DFT results

r2SCAN run on HfZr2Ru3 (P-3m1) finished: N(E_F) including spin-orbit coupling = 0.18 per eV per atom, binding energy per atom relative to free atoms (SOC included) = 6.69 eV/atom
r2SCAN run on Ir2TiGe (#139) finished: N(E_F) including spin-orbit coupling = 0.14 per eV per atom
r2SCAN run on V6Au2CN (P4/mmm) finished: N(E_F) including spin-orbit coupling = 0.42 per eV per atom
r2SCAN run on Ba8IrAgAu2 (#10) finished: N(E_F) including spin-orbit coupling = 0.61 per eV per atom
r2SCAN run on Sc10Bi3Sb3 (#189) finished: N(E_F) including spin-orbit coupling = 0.60 per eV per atom
r2SCAN run on TiNb2Pt (#131) finished: N(E_F) including spin-orbit coupling = 0.64 per eV per atom, binding energy per atom relative to free atoms (SOC included) = 6.20 eV/atom
r2SCAN run on Ga2Hf5N3 (#166) finished: N(E_F) including spin-orbit coupling = 0.30 per eV per atom
r2SCAN run on VNi9Sb2 (P4/mmm) finished: N(E_F) including spin-orbit coupling = 0.60 per eV per atom
r2SCAN run on HfVIr (#74) finished: N(E_F) including spin-orbit coupling = 0.57 per eV per atom, binding energy per atom relative to free atoms (SOC included) = 6.47 eV/atom
r2SCAN+rVV10 run on ScAlPo3 (#40) finished: N(E_F) including spin-orbit coupling = 0.07 per eV per atom
r2SCAN+U+rVV10 run on CsFe2SnCl8 (#12) finished: N(E_F) including spin-orbit coupling = 0.67 per eV per atom
r2SCAN run on EuPuF6 (#225) finished: N(E_F) including spin-orbit coupling = 1.79 per eV per atom
r2SCAN run on NbW (#129) finished: N(E_F) including spin-orbit coupling = 0.59 per eV per atom, binding energy per atom relative to free atoms (SOC included) = 7.01 eV/atom
r2SCAN run on Sc6P2Te3S (#12) finished: N(E_F) including spin-orbit coupling = 0.48 per eV per atom
r2SCAN run on Sc3MnAl3Sn2 (#189) finished: N(E_F) including spin-orbit coupling = 0.52 per eV per atom
r2SCAN run on Mg11Pd4Pt9 (#65) finished: N(E_F) including spin-orbit coupling = 0.23 per eV per atom
r2SCAN run on Hf2FeRh (Fm-3m) finished: N(E_F) including spin-orbit coupling = 0.46 per eV per atom, binding energy per atom relative to free atoms (SOC included) = 6.01 eV/atom
r2SCAN run on Au3Al2 (#62) finished: N(E_F) including spin-orbit coupling = 0.20 per eV per atom
r2SCAN run on Hf4ZnP (#97) finished: N(E_F) including spin-orbit coupling = 0.78 per eV per atom, binding energy per atom relative to free atoms (SOC included) = 5.49 eV/atom
r2SCAN run on LaAu2GaSn (#129) finished: N(E_F) including spin-orbit coupling = 0.35 per eV per atom
r2SCAN run on Li5Au5Ge2 (#166) finished: N(E_F) including spin-orbit coupling = 0.28 per eV per atom
r2SCAN run on ScMgAu4Al2 (#166) finished: N(E_F) including spin-orbit coupling = 0.36 per eV per atom
r2SCAN run on Ti2AlSb3 (#115) finished: N(E_F) including spin-orbit coupling = 0.44 per eV per atom
r2SCAN run on NiPt6Cu (#12) finished: N(E_F) including spin-orbit coupling = 1.10 per eV per atom, binding energy per atom relative to free atoms (SOC included) = 4.99 eV/atom
r2SCAN run on Sr2Pd3Sn5 (Ibam) finished: N(E_F) including spin-orbit coupling = 0.34 per eV per atom
r2SCAN run on NiIr2InB (#123) finished: N(E_F) including spin-orbit coupling = 0.26 per eV per atom
r2SCAN run on Ta2FeB2 (Immm) finished: N(E_F) including spin-orbit coupling = 0.34 per eV per atom, binding energy per atom relative to free atoms (SOC included) = 7.06 eV/atom
r2SCAN run on Ba2Au4Sn3Bi (#115) finished: N(E_F) including spin-orbit coupling = 0.45 per eV per atom
r2SCAN run on Zr2CrPt9 (#123) finished: N(E_F) including spin-orbit coupling = 0.67 per eV per atom, binding energy per atom relative to free atoms (SOC included) = 5.90 eV/atom
r2SCAN run on Sr2Rh4AgSb3 (#115) finished: N(E_F) including spin-orbit coupling = 0.64 per eV per atom
r2SCAN run on IrPdSb4 (#14) finished: N(E_F) including spin-orbit coupling = 0.52 per eV per atom
r2SCAN run on V4ZnSnC2 (P-6m2) finished: N(E_F) including spin-orbit coupling = 0.41 per eV per atom